First-principles data

When Ti₃Ru (space group No. 71) is calculated with vdW-DF2, the unit cell volume (8 atoms) is 132.6 Å³.
When rock-salt LaSe is calculated with PBEsol, the cell volume is 218.1 Å³, the number of atoms in the cell is 8 and the volume per atom is 27.27 Å³.
When La₇Ru₂Ge₂ (space group No. 44) is calculated with r2SCAN, the cell volume V (22 atoms) is 627.9 Å³.
When Ba₅Al₅Pb (space group No. 187) is calculated with r2SCAN, the cell volume (11 atoms) is 360.6 Å³.
We ran r²SCAN+U on BaSrTiF₆ (space group No. 4) and found that its volume of the unit cell (72 atoms) is 1164 Å³.
When chalcopyrite MgSnAs₂ is calculated with MACE-MPA-0 (machine-learned potential), the unit cell volume is 455.1 Å³ and the number of formula units Z is 4.
When Eu2MgZnAl6 (space group C222) is calculated with r2SCAN, the unit cell volume (20 atoms) is 427.3 Å³.
We ran r²SCAN+rVV10 on Sc₃NiSi₃ (space group No. 12) and found that its unit-cell volume (28 atoms) is 463.7 Å³.
We ran HSE06+D3(BJ) on V8Se3S (space group I4mm) and found that its conventional cell volume is 331.3 Å³ and its number of formula units Z is 2.
We ran r2SCAN on CuZnCdInS₄ (space group No. 82) and found that its conventional cell volume (Z = 2) is 347.4 Å³.
When Sr₂Sc₂Si₂PN₅ (space group No. 1) is calculated with MACE-MPA-0+D3(BJ) (machine-learned potential), the conventional cell volume (Z = 1) is 178.2 Å³.
When HfIr3B2 (space group P6/mmm) is calculated with r2SCAN, the conventional cell volume (6 atoms) is 77.04 Å³.
We ran vdW-DF3-opt2 on orthorhombic perovskite NaOsO₃ and found that its cell volume is 216.4 Å³, its number of atoms in the cell is 20 and its volume per atom is 10.82 Å³.
We ran MS1 on Ti₃HfCN₃ (space group No. 99) and found that its cell volume V (8 atoms) is 82.39 Å³ and its volume per atom is 10.30 Å³.
We ran SevenNet-l3i5 (machine-learned potential) on Cs₂CuF₄ (space group No. 139) and found that its conventional cell volume is 277.8 Å³, its number of formula units Z is 2 and its volume per atom is 19.84 Å³.
When CaSrNF (space group R3m) is calculated with MS0, the unit cell volume (hexagonal axes) is 214.8 Å³ and the number of atoms in the cell is 12.
We ran SevenNet-0 (machine-learned potential) on ZrCo₂ (space group No. 227) and found that its unit cell volume is 332.3 Å³ and its number of formula units Z is 8.
When EuPd₂Si (space group No. 62) is calculated with PBE+U, the volume of the conventional unit cell is 305.9 Å³ and the number of formula units Z is 4.
When BaPdPb₃ (space group No. 42) is calculated with HSE06, the unit cell volume is 599.0 Å³ and the number of atoms in the cell is 20.
When CoGaAl (space group No. 74) is calculated with r2SCAN, the volume of the conventional unit cell is 342.7 Å³, the number of atoms in the cell is 24 and the volume per atom is 14.28 Å³.
We ran r²SCAN+rVV10 on Tl₂CdTaS₂ (space group No. 160) and found that its unit-cell volume (hexagonal axes) is 416.7 Å³ and its number of atoms in the cell is 18.
When InFe₂Co₉N₃ (space group No. 164) is calculated with MACE-MPA-0 (machine-learned potential), the cell volume V is 159.6 Å³ and the number of atoms in the cell is 15.
When ScNi₂TaO₆ (space group No. 146) is calculated with PBEsol, the unit cell volume (hexagonal axes, 30 atoms) is 316.5 Å³.
We ran HSE06 on Heusler MgNi₂In (space group No. 225) and found that its cell volume V is 230.1 Å³ and its number of formula units Z is 4.